First-principles data

* Sc8As4PS3 (R-3m): DFT (r2SCAN) shear modulus 67.5 GPa, Young's modulus 164 GPa, Poisson ratio 0.22, density 4.24 g/cm³, hydrostatic bulk modulus 96.9 GPa, universal anisotropy index 0.33
* melt-quenched amorphous Zn26.5Ge10.2W4.1O59.2: r2SCAN+rVV10 (remark: a learned potential made the glass) harmonic heat capacity (500 K) 0.532 J/(g K), harmonic heat capacity (600 K) 0.550 J/(g K)
* Ba3Zn3Si2 (Cmcm): DFT (r2SCAN) mean Bader charge (Ba) 1.18 e, mean Bader charge (Zn) -0.41 e, mean Bader charge (Si) -1.15 e
* film of F-43m BeTe(110) on P-4m2 AlInP2(112) [zincblende (110)]: r2SCAN+rVV10 with HSE06 band edges valence offset (film less substrate) 0.418 eV, conduction offset (film less substrate) 0.614 eV
* Ga4Al4N5As3 (Cm): hybrid DFT (HSE06) density of states within about 0.4 eV of the Fermi level 0.035 states/eV per atom
* Cu2CdGeSe3S (Cm): DFT (r2SCAN) Frohlich coupling (hole) 0.38, Frohlich coupling (electron) 0.12
* scandium niobium oxide ScNb3O6 (P6322): hybrid DFT (HSE06) formation energy -2.83 eV per atom
* La2(SeO3)3 (Pnma), O vacancy, site 8d at 0.07 0.04 0.85: hybrid DFT (HSE06) (remark: further charges may be stable) transition level above valence band (+2/+1) 1.54 eV, transition level below conduction band (+2/+1) 3.52 eV, transition level above valence band (+1/0) 2.25 eV, transition level below conduction band (+1/0) 2.81 eV